{"compound": "monoclinic AlNaSe2", "space_group": "#15", "method": "r²SCAN", "effective electron mass at 2° to the ab-plane normal [m_0]": 0.28, "effective mass of electrons in the plane perpendicular to that direction [m_0]": 0.23}
{"compound": "orthorhombic AlHf2Ge3", "space_group": "#38", "method": "r²SCAN", "n(Hf 5d) per atom summed over filled states": 3.3, "band center ε_5d − EF of occupied Hf states [eV]": -2.70, "n(Al 3p) per atom summed over filled states": 2.0, "band center ε_3p − EF of occupied Al states [eV]": -4.05, "n(Ge 4s) per atom summed over filled states": 1.3, "band center ε_4s − EF of occupied Ge states [eV]": -8.90}
{"compound": "tetragonal RhRuMoW", "space_group": "#99", "system": "3 + 3 superlattice", "method": "TM", "calculated bandgap energy [eV]": 0.00}
{"compound": "hexagonal Mo2SeS3", "space_group": "#187", "system": "conduction electrons", "method": "r2SCAN + SOC", "remark": "The undoped crystal's own electrons and holes change the coefficient by 10 μV/K or more up to 10¹⁹ per cm³ at 900 K, and the second set's often at heavier doping and lower temperature too. Those values hang on the gap, and on giving electrons and holes the same relaxation time. r2SCAN usually makes a gap too narrow", "Seebeck coefficient α for a doping density of 1e+18/cm³ at 300 K [μV K⁻¹]": -576, "Seebeck coefficient α for a doping density of 1e+19/cm³ at 300 K [μV K⁻¹]": -378, "Seebeck coefficient α for a doping density of 1e+20/cm³ at 300 K [μV K⁻¹]": -182, "Seebeck coefficient α for a doping density of 1e+21/cm³ at 300 K [μV K⁻¹]": -57}
{"compound": "BaPbGa4O8", "space_group": "Imm2", "method": "r²SCAN", "n(Ga 4s) per atom summed over filled states": 0.5, "centre of gravity of the occupied Ga 4s states with respect to the top of the valence band [eV]": -5.76, "n(Ga 4p) per atom summed over filled states": 0.8, "centre of gravity of the occupied Ga 4p states with respect to the top of the valence band [eV]": -3.59, "n(O 2p) per atom summed over filled states": 5.0, "centre of gravity of the occupied O 2p states with respect to the top of the valence band [eV]": -2.40}
{"compound": "tetragonal CoLaCa2Ba", "space_group": "#123", "method": "r²SCAN", "ωp [eV]": 1.82, "square root of the mean-square Fermi velocity [×10⁵ m/s]": 2.94, "resistivity–mean free path product (ρλ) [×10⁻¹⁶ Ω m²]": 45.7, "lowest free-carrier plasma energy [eV]": 1.07, "ħω_p (max) [eV]": 2.09, "ρ0λ along the best axis [×10⁻¹⁶ Ω m²]": 35.1}
{"compound": "trigonal Ga2TaTi3N2", "space_group": "#156", "method": "r²SCAN", "softest optical mode frequency at q = 0 (negative if unstable) [cm⁻¹]": 83.20}
{"compound": "Fm-3m KF(100) on P4/n SrBr2(001)", "method": "r2SCAN+rVV10 with HSE06 band edges", "valence band lineup (KF measured from SrBr2) [eV]": -2.21, "conduction band lineup (KF measured from SrBr2) [eV]": 0.681}
{"compound": "trigonal SnTl2As2S6", "space_group": "#147", "system": "conduction electrons", "method": "r2SCAN + SOC", "Seebeck coefficient α for a doping density of 1e+18/cm³ at 600 K [μV K⁻¹]": -466, "Seebeck coefficient α for a doping density of 1e+19/cm³ at 600 K [μV K⁻¹]": -272, "Seebeck coefficient α for a doping density of 1e+20/cm³ at 600 K [μV K⁻¹]": -114, "Seebeck coefficient α for a doping density of 1e+21/cm³ at 600 K [μV K⁻¹]": -47}
{"compound": "LaCu3In2", "space_group": "Cmmm", "method": "r²SCAN", "n(La 5d) per atom summed over filled states": 2.3, "band center ε_5d − EF of occupied La states [eV]": -2.05, "n(La 4f) per atom summed over filled states": 0.1, "band center ε_4f − EF of occupied La states [eV]": -1.61, "n(Cu 3d) per atom summed over filled states": 9.7, "band center ε_3d − EF of occupied Cu states [eV]": -2.99}
{"compound": "RbGaTe2", "space_group": "I4/mcm", "method": "HSE06", "total magnetic moment per atom [μB/atom]": 0.00}
{"compound": "orthorhombic molybdenum diphosphide (010) on top of tetragonal dicobalt boride (101)", "method": "r2SCAN+rVV10", "work per unit area to separate the interface into two free surfaces [J/m2]": 3.03, "smallest cross-interface atomic separation [Å]": 2.02, "ΔΦ (MoP2 relative to Co2B) [eV]": 0.45}
{"compound": "tetragonal AlMg2Sc3", "space_group": "#123", "method": "r²SCAN", "bulk modulus [GPa]": 60}
{"compound": "monoclinic W3Gd2O12", "method": "r²SCAN", "bulk modulus [GPa]": 76}
{"compound": "Cr2Rh8Pt", "space_group": "C2/m", "method": "r²SCAN", "orbital-resolved DOS at EF for Cr 3d (eV⁻¹ per Cr atom)": 0.86, "orbital-resolved DOS at EF for Rh 4d (eV⁻¹ per Rh atom)": 1.04, "orbital-resolved DOS at EF for Pt 5d (eV⁻¹ per Pt atom)": 0.74}
{"compound": "trigonal Bi4Mg5Ba", "space_group": "#164", "system": "point defect Cr_Mg, site 2d at 1/3 2/3 0.2, in the growth that favours it most", "method": "r2SCAN+rVV10 with HSE06 band edges", "formation energy for EF in the middle of the band gap [eV]": 1.18}
{"compound": "(H3O)In(HPO3)2", "space_group": "P63mc", "method": "r2SCAN+rVV10", "density [g/cc]": 3.02}
{"compound": "orthorhombic Au2RbPSe4", "space_group": "#23", "system": "+0.75% biaxial strain in the (001) plane", "method": "HSE06", "calculated lowest direct band-gap energy E_dir [eV]": 2.306, "hole eff. mass (directional harmonic avg.) [m_0]": 0.685, "energy difference ΔE with respect to the unstrained lattice [meV/atom]": 0.413, "avg. in-plane stress (+ = tension) [GPa]": 0.287}
{"compound": "rhombohedral AgSbS2O8", "space_group": "#148", "method": "HSE06", "calculated bandgap energy [eV]": 4.76}
{"compound": "orthorhombic LiK3P2O7", "space_group": "#20", "system": "conduction electrons", "method": "r2SCAN + SOC", "Seebeck coefficient α for a doping density of 1e+18/cm³ at 900 K [μV K⁻¹]": -553, "Seebeck coefficient α for a doping density of 1e+19/cm³ at 900 K [μV K⁻¹]": -356, "Seebeck coefficient α for a doping density of 1e+20/cm³ at 900 K [μV K⁻¹]": -172}
{"compound": "orthorhombic Sc2PoS2", "space_group": "#71", "method": "HSE06", "calculated bandgap energy [eV]": 1.05}
{"compound": "chalcopyrite magnesium germanium phosphide (110) on top of tetragonal Si3Ge (112) [diamond structure (110)]", "method": "r2SCAN+rVV10", "reversible work per unit area to separate the interface into two free surfaces [J/m2]": 2.42, "min. cross-interface atomic distance [Å]": 2.24, "interface dipole barrier [eV]": -0.51}
{"compound": "tetragonal Ni8Co", "space_group": "#139", "method": "r²SCAN", "interband contribution to ε2 at 3 eV": 11, "interband contribution to ε2 at 5 eV": 3.6}
{"compound": "hexagonal Mn3Ge", "method": "HISS", "remark": "doubtful", "softest optical mode frequency at q = 0 (negative if unstable) [cm⁻¹]": 84.28}
{"compound": "Hg3Ge18O6N20", "space_group": "P-6", "method": "r²SCAN", "total magnetic moment per atom [μB/atom]": 0.00}
{"compound": "tetragonal Pd4PtNiMg6", "space_group": "#139", "system": "-1.6% uniaxial strain along [001]", "method": "PBEsol", "softest optical mode frequency at q = 0 (negative if unstable) [cm⁻¹]": 83.58}
{"compound": "rhombohedral Ti3CrNa4S8", "space_group": "#160", "method": "r2SCAN shifted to the HSE06 gap", "RI (long-wavelength limit)": 2.76, "ε_inf": 7.64, "refractive index n (λ = 589 nm)": 3.16, "long-wavelength birefringence": 0.637, "Δn(589 nm)": 1.179, "optical absorption edge at 1 μm⁻¹ (direct transitions only) [eV]": 1.64}
{"compound": "monoclinic Cs2OHF", "space_group": "#11", "method": "r²SCAN", "hole effective mass at 4° from the a axis [m_0]": 5.6, "effective hole mass parallel to b [m_0]": 8.8, "hole effective mass mh* at 4° from the (001) normal [m_0]": 27}
{"compound": "BaY2O4", "space_group": "Cmcm", "method": "r²SCAN", "mean Ba Bader volume [Å3]": 22.4, "mean Y Bader volume [Å3]": 12.8, "mean O Bader volume [Å3]": 15.7}
{"compound": "tetragonal AuTaHf", "space_group": "#129", "system": "(100) surface, 10.3 Å film", "method": "optB86b-vdW", "average DOS within approximately ±0.2 eV of the Fermi level [states/eV per atom]": 0.864}
{"compound": "tetragonal Ru5Zr2Si2Sb", "space_group": "#127", "system": "121Sb Mössbauer effect", "method": "r²SCAN", "δIS (Sb, rel. to InSb) [mm/s]": 2.75, "antimony nuclear quadrupole coupling e²Qq [mm/s]": -3.56, "electric field gradient Vzz at Sb [×10²¹ V/m²]": 8.12, "electric field gradient asymmetry η at the antimony nucleus": 0.00}
{"compound": "triclinic TaLi8O6", "space_group": "#2", "method": "r²SCAN", "shortest Li–O bond length [Å]": 1.85, "shortest Ta–O bond length [Å]": 2.02}